{"compound": "Rb2SiH5F", "space_group": "I4mm", "method": "PET-MAD-S 1.6+D3(BJ) (machine-learned potential)", "unit-cell volume [Å³]": 268.3, "number of formula units Z": 2}